Calculated properties

Q: What does HSE give for mobile electrons in PrAuSn (P6₃mc, No. 186)?
A: The highest power factor normalised by the relaxation time at 300 K is 11 ×10¹⁰ W/(m K² s), the highest power factor normalised by the relaxation time at 600 K is 23 ×10¹⁰ W/(m K² s) and the highest power factor normalised by the relaxation time at 900 K is 27 ×10¹⁰ W/(m K² s).

Task: estimate the HSE result for NaTa3O8 (Ibam).
Answer: computed smallest direct band-gap energy Eg,dir 4.44 eV and computed Eg (with SOC) 4.26 eV

Q: What does r2SCAN+rVV10 give for RbLaSiTe4 (P21/m)?
A: The closest Si–Te contact distance is 2.49 Å, the closest La–Te contact distance is 3.25 Å and the closest Rb–Te contact distance is 3.64 Å.

Q: What does HSE give for Sn₃Si₆C (Imm2, No. 44)?
A: The lowest optical-branch frequency at the BZ center (negative for an imaginary mode) is 56.51 cm^-1.

Task: estimate the r²SCAN result for BaZnAsF (P4/nmm).
Answer: modulus of the zinc nuclear quadrupole coupling e²Qq/h 1.24 MHz, highest ν_NQR(Zn) 0.372 MHz, EFG tensor eigenvalue Vzz for As -2.26 ×10²¹ V/m², EFG asymmetry parameter η at the As site 0.00, modulus of the arsenic nuclear quadrupole coupling e²Qq/h 17.0 MHz and highest ν_NQR(As) 8.48 MHz

Task: estimate the r2SCAN + SOC result for Ag₂HgSnS₄ (I4̄2m, No. 121) (remark: The undoped crystal's own electrons and holes change the coefficient by 10 μV/K or more up to 10¹⁹ per cm³ at 600 K and up to 10²⁰ at 900 K, and the second set's often at heavier doping and lower temperature too. Those values, of which some even have their sign reversed, hang on the gap, and on giving electrons and holes the same relaxation time. r2SCAN usually makes a gap too narrow. HSE06 gives these bands a gap of 0.96 eV).
Answer: ni at 300 K 1.7e+16 cm⁻³, ni at 600 K 9.6e+17 cm⁻³ and ni at 900 K 5.3e+18 cm⁻³

Task: estimate the GGA-PBEsol result for Mg₂HgZnSe₂S₂ (C2, No. 5).
Answer: CBM effective mass 0.15 m_0

Task: estimate the r²SCAN result for NASICON-type TlZr₂(PO₄)₃ (at T = 300 K).
Answer: median heat-carrier speed 2.3 km/s